* BiMnSn2Te5 [P2_1, monoclinic]: r2SCAN+rVV10 number of electrons in occupied 6s states per Bi atom 1.9, occupied Bi 6s band center relative to the valence band maximum -11.09 eV, number of electrons in occupied 6p states per Bi atom 2.6, number of electrons in occupied 3d states per Mn atom 5.5, occupied Mn 3d band center relative to the valence band maximum -3.23 eV, number of electrons in occupied 5s states per Sn atom 1.9
* C9H5BrO2 [P2_1, monoclinic]: r2SCAN+rVV10 number of electrons in occupied 2p states per C atom 2.7, occupied C 2p band center relative to the valence band maximum -5.00 eV, number of electrons in occupied 1s states per H atom 0.7, occupied H 1s band center relative to the valence band maximum -5.93 eV, number of electrons in occupied 2p states per O atom 4.4, occupied O 2p band center relative to the valence band maximum -3.85 eV
* Ba2NiP3 [P2_1/c, monoclinic]: r2SCAN number of electrons in occupied 5p states per Ba atom 6.0, band center ε_5p − EF of occupied Ba states -13.69 eV, number of electrons in occupied 3d states per Ni atom 9.0, band center ε_3d − EF of occupied Ni states -1.82 eV, number of electrons in occupied 3p states per P atom 4.1, band center ε_3p − EF of occupied P states -3.41 eV
* Ba2Ag3ZnSb4 [P-4m2, tetragonal]: r2SCAN+rVV10 number of electrons in occupied 5p states per Ba atom 6.0, band center ε_5p − EF of occupied Ba states -14.12 eV, number of electrons in occupied 4d states per Ag atom 9.8, band center ε_4d − EF of occupied Ag states -5.22 eV, number of electrons in occupied 3d states per Zn atom 10, band center ε_3d − EF of occupied Zn states -7.82 eV
* V4Mn3Ni [Pmmm, orthorhombic]: r2SCAN number of electrons in occupied 3d states per V atom 3.9, band center ε_3d − EF of occupied V states -2.06 eV, number of electrons in occupied 3d states per Mn atom 5.8, band center ε_3d − EF of occupied Mn states -2.58 eV, number of electrons in occupied 3d states per Ni atom 8.8, band center ε_3d − EF of occupied Ni states -2.66 eV
* Ba3InAs3 [Cmce, orthorhombic]: r2SCAN+rVV10 number of electrons in occupied 5p states per Ba atom 6.0, occupied Ba 5p band center relative to the valence band maximum -13.18 eV, number of electrons in occupied 5s states per In atom 1.1, occupied In 5s band center relative to the valence band maximum -5.93 eV, number of electrons in occupied 5p states per In atom 2.0, number of electrons in occupied 4s states per As atom 1.7
* VCoB3 [Cmcm]: r2SCAN number of electrons in occupied 3d states per V atom 3.9, band center ε_3d − EF of occupied V states -3.37 eV, number of electrons in occupied 3d states per Co atom 7.8, band center ε_3d − EF of occupied Co states -2.51 eV, number of electrons in occupied 2p states per B atom 2.6, band center ε_2p − EF of occupied B states -6.05 eV
* Ba3Ga2 [C2/c, monoclinic]: r2SCAN number of electrons in occupied 5p states per Ba atom 6.0, band center ε_5p − EF of occupied Ba states -14.21 eV, number of electrons in occupied 4s states per Ga atom 1.5, band center ε_4s − EF of occupied Ga states -5.50 eV, number of electrons in occupied 4p states per Ga atom 3.1, band center ε_4p − EF of occupied Ga states -1.06 eV
* La5Y3 [Cmmm, orthorhombic]: r2SCAN number of electrons in occupied 5d states per La atom 2.4, band center ε_5d − EF of occupied La states -0.87 eV, number of electrons in occupied 4f states per La atom 0.1, number of electrons in occupied 4d states per Y atom 1.8, band center ε_4d − EF of occupied Y states -0.75 eV
* ZnGa6Al2 [P-6m2]: r2SCAN number of electrons in occupied 3d states per Zn atom 10, band center ε_3d − EF of occupied Zn states -7.73 eV, number of electrons in occupied 4s states per Ga atom 1.2, band center ε_4s − EF of occupied Ga states -5.36 eV, number of electrons in occupied 4p states per Ga atom 1.9, band center ε_4p − EF of occupied Ga states -4.46 eV
* Zr3SbSe8 [R-3m, rhombohedral]: r2SCAN+rVV10 number of electrons in occupied 4d states per Zr atom 2.6, number of electrons in occupied 5s states per Sb atom 1.7, band center ε_5s − EF of occupied Sb states -9.24 eV, number of electrons in occupied 5p states per Sb atom 2.5, number of electrons in occupied 4p states per Se atom 4.5, band center ε_4p − EF of occupied Se states -2.43 eV
* Ti4GaSnN2 [P-6m2]: r2SCAN number of electrons in occupied 5s states per Sn atom 1.4, band center ε_5s − EF of occupied Sn states -8.24 eV, number of electrons in occupied 5p states per Sn atom 2.8, band center ε_5p − EF of occupied Sn states -4.25 eV, number of electrons in occupied 2p states per N atom 4.1, band center ε_2p − EF of occupied N states -5.67 eV
* Ti2Nb4Si3C3 [C2/c, monoclinic]: r2SCAN number of electrons in occupied 2p states per C atom 3.2, band center ε_2p − EF of occupied C states -4.33 eV
* Sr2Ir3AgSb4 [P-4m2, tetragonal]: r2SCAN number of electrons in occupied 5p states per Sb atom 3.6, band center ε_5p − EF of occupied Sb states -3.81 eV
* Sr3Sn2Si2 [Immm, orthorhombic]: r2SCAN number of electrons in occupied 5s states per Sn atom 1.5, band center ε_5s − EF of occupied Sn states -7.72 eV, number of electrons in occupied 5p states per Sn atom 3.5, band center ε_5p − EF of occupied Sn states -2.58 eV, number of electrons in occupied 3p states per Si atom 3.3, band center ε_3p − EF of occupied Si states -3.29 eV
* GdFe2GeP [I4mm, tetragonal]: r2SCAN number of electrons in occupied 4s states per Ge atom 1.4, band center ε_4s − EF of occupied Ge states -9.43 eV, number of electrons in occupied 4p states per Ge atom 3.1, band center ε_4p − EF of occupied Ge states -3.60 eV, number of electrons in occupied 3p states per P atom 3.7, band center ε_3p − EF of occupied P states -4.82 eV
* Sr2GaZrS5 [Cmc21]: r2SCAN number of electrons in occupied 4s states per Ga atom 1.0, band center ε_4s − EF of occupied Ga states -9.80 eV, number of electrons in occupied 4p states per Ga atom 1.7, number of electrons in occupied 4d states per Zr atom 2.8, number of electrons in occupied 3p states per S atom 4.9, band center ε_3p − EF of occupied S states -4.50 eV
* BaNpO3 [Pnma]: r2SCAN+U number of electrons in occupied 2p states per O atom 4.9, occupied O 2p band center relative to the valence band maximum -2.98 eV
* NbS2 [R-3m, rhombohedral]: r2SCAN+rVV10 number of electrons in occupied 4d states per Nb atom 4.0, number of electrons in occupied 3p states per S atom 4.4, band center ε_3p − EF of occupied S states -3.73 eV
* Co4Cu [I4/m, tetragonal]: r2SCAN number of electrons in occupied 3d states per Co atom 7.8, band center ε_3d − EF of occupied Co states -2.90 eV, number of electrons in occupied 3d states per Cu atom 9.7, band center ε_3d − EF of occupied Cu states -3.53 eV
* AgBiO3 [Cmmm, orthorhombic]: r2SCAN number of electrons in occupied 4d states per Ag atom 9.4, band center ε_4d − EF of occupied Ag states -3.75 eV, number of electrons in occupied 6s states per Bi atom 1.5, band center ε_6s − EF of occupied Bi states -9.29 eV, number of electrons in occupied 6p states per Bi atom 1.2, band center ε_6p − EF of occupied Bi states -4.94 eV
* InSiO3 [P-31m, trigonal]: r2SCAN number of electrons in occupied 2p states per O atom 5.0, occupied O 2p band center relative to the valence band maximum -3.21 eV
* Ca7SiN6 [Pbcn, orthorhombic]: r2SCAN number of electrons in occupied 3p states per Si atom 1.1, occupied Si 3p band center relative to the valence band maximum -3.29 eV, number of electrons in occupied 2p states per N atom 4.8, occupied N 2p band center relative to the valence band maximum -1.26 eV
* Li3Tb2YSe6 [C2/m, monoclinic]: r2SCAN number of electrons in occupied 5d states per Tb atom 1.8, number of electrons in occupied 4d states per Y atom 1.8, number of electrons in occupied 4p states per Se atom 4.9, occupied Se 4p band center relative to the valence band maximum -1.86 eV